Calculated properties

BaCuO4 (No. 2); r2SCAN; energy of formation: -1.27 eV/atom
V4Mn2Al3C3 (No. 15); r2SCAN; nearest neighbours (V–C): 1.99 Å; nearest neighbours (Mn–C): 2.03 Å; nearest neighbours (Mn–Al): 2.66 Å
Nb5VMo6 (No. 71); r2SCAN; width of hyperbolic range: 0.00 eV; mean interband ε2 from 800 to 2500 nm: 35
NaAg2ICl8 (P2/m); r²SCAN+rVV10; net moment: 0.00 μB/atom
KZnVCl6 (No. 15); r²SCAN+U+rVV10; energy above hull: 17 meV/atom; density: 2.64 g/cm³
NaLa2IrO6 (P21/c); HSE06; sizes of the largest moments within atomic spheres (Ir): 0.90 μB; sizes of the largest moments within atomic spheres (O): 0.18 μB
Ti7Te (No. 225), face: (1 0 0); PBEsol; mean surface energy of the equilibrium shape: 1.75 J/m²; share of the equilibrium shape on its main form of face: 40 %; flatness of the equilibrium shape: 1; elongation of the equilibrium shape: 1; sphericity of the equilibrium shape: 0.96; formation energy of a 5 nm particle: 0.080 eV per atom
Ag2RhF5 (Cmcm), (010) surface, ending in 2 F over 2 Ag; r2SCAN; outer atoms move out from slab middle (F): -0.01 Å
NaW2O5(AsO4) (No. 19), fluorine substituting for oxygen, site 4a at 0.05 0.75 0.9, in the growth that favours it most; r²SCAN with HSE06 band edges (remark: further charges may be stable); formation energy with Fermi level at valence band top (charge +1): -2.17 eV
Ti5Al2 (No. 12), at 3 GPa; r2SCAN; volume: 16.2 Å³/atom
Sr2CaNAs (No. 74), carbon substituting for arsenic, 1 in 6; LDA; net spin moment of the cell: 0.926 μB; largest spin moment on one atom: 0.285 μB
Hg3Zn3SSe5 (No. 156), on the lattice of Hg3Cd3SSe5; HSE06; calculated smallest direct gap: 0.447 eV
VCoRuIr (No. 47); r2SCAN; resistivity times mean free path along worst axis: 10.1 ×10⁻¹⁶ Ω m²
Sr2P4O12·6H2O (P-1), electrons; HSE06 + spin-orbit coupling; Seebeck coefficient at 900 K (doping 1e+18 per cm³): -550 μV/K; Seebeck coefficient at 900 K (doping 1e+19 per cm³): -353 μV/K; Seebeck coefficient at 900 K (doping 1e+20 per cm³): -168 μV/K
La2PtGa3 (No. 69); r2SCAN; resistivity times mean free path along worst axis: 22.8 ×10⁻¹⁶ Ω m²
Fe2Co4GaSi (No. 166); r²SCAN + spin-orbit coupling; spin magnetisation: 1.44 T
Ca4Ag2Ga (No. 166); r2SCAN; electrons per atom (filled shells, Ag 4d): 9.9; band centre from the Fermi level (filled shells, Ag 4d): -4.99 eV; electrons per atom (filled shells, Ga 4s): 1.7; band centre from the Fermi level (filled shells, Ga 4s): -5.66 eV; electrons per atom (filled shells, Ga 4p): 3.5; band centre from the Fermi level (filled shells, Ga 4p): -1.16 eV
PdSnSe3 (C2/m); HSE06; calculated widest gap near the Fermi level: 1.436 eV; calculated gap between filled and empty levels: 1.436 eV
BaPd3Si2 (P6/mmm); r2SCAN; field gradient Vzz (Ba): 26.4 ×10²¹ V/m²; field gradient's asymmetry (Ba): 0.00; quadrupole coupling size (Ba): 151 MHz; highest NQR line (Ba): 75.3 MHz; field gradient Vzz (Pd): 2.38 ×10²¹ V/m²; field gradient's asymmetry (Pd): 0.52
Eu2Pt2In (No. 15); r2SCAN (remark: metallic, and in good metals electrons carry most of the heat); bulk over shear modulus: 2.61; longitudinal sound speed: 3.20 km/s; transverse sound speed: 1.61 km/s; mean sound speed: 1.81 km/s; Debye temperature: 187 K; minimum lattice thermal conductivity: 0.43 W/(m K)
NaCl-type LaBi (100)/β-Li3Sb (100) interface; r²SCAN+rVV10 (remark: this method failed a lab check: work of separation); work of separation: 1.16 J/m²
ZnAlF5·2H2O (No. 74); r2SCAN; mean Bader charge (Zn): 1.53 e; mean Bader charge (Al): 2.65 e; mean Bader charge (O): -1.24 e; mean Bader charge (H): 0.65 e; mean Bader charge (F): -0.86 e
InGa14Sn (No. 38); r2SCAN; states at Fermi level with spin-orbit coupling: 0.36 per eV per atom
Fe3Pt4Cu2 (No. 12); r2SCAN; magnetisation: 1.03 T; spin polarisation at Fermi level: -38 %
SrBi5O9 (No. 1); r²SCAN+rVV10; gain of the lowest order found, collinear or not, over the try's own: 0.0 meV per magnetic atom; gain of a non-collinear order with the crystal held: 0.0 meV per magnetic atom; gain of a non-collinear order over the lowest collinear one: 0.0 meV per magnetic atom; gain of a non-coplanar order over the lowest flat or collinear one: 0.0 meV per magnetic atom; lead of the lowest order, collinear or not, over parallel spins: 1 meV per magnetic atom; magnetisation with spins free to turn: 0.00 T
Ag2GaAlO4 (No. 164), silver monovacancy; r²SCAN with HSE06 band edges; unpaired electrons (charge 0): 1; unpaired electrons (charge -1): 0.00
CaCuMg30O32 (No. 123); r2SCAN; energy above hull: 23 meV/atom; cohesive energy: 5.21 eV/atom; density: 3.69 g/cm³
rock-salt potassium iodide; r2SCAN; density: 3.09 g/cm³; energy above competing phases: -274 meV/atom; cohesive energy: 2.76 eV/atom; vs experimental value: density = 3.114 g/cm³ (NaCl type), cohesive energy = 2.71 eV per atom (NaCl structure)
SnGe (Imm2); r2SCAN; lowest optical phonon at the zone centre (negative if imaginary): 37.34 cm⁻¹
β-Ga2O3 (C2/m), N on O's site next to Ti on Ga's site; r2SCAN; binding energy (positive if they attract) (N_O(+1) + Ti_Ga(+1) → N_O–Ti_Ga(+2)): -0.39 eV; binding energy (positive if they attract) (N_O(0) + Ti_Ga(+1) → N_O–Ti_Ga(+1)): -0.17 eV; binding energy (positive if they attract) (N_O(-1) + Ti_Ga(+1) → N_O–Ti_Ga(0)): 0.58 eV
Cu2NiO4 (No. 12); r²SCAN+U; net moment: 0.00 μB/atom
NaPb2IrO6 (No. 146); r2SCAN; field gradient Vzz (Na): 0.34 ×10²¹ V/m²; field gradient's asymmetry (Na): 0.00; quadrupole coupling size (Na): 0.842 MHz; highest NQR line (Na): 0.421 MHz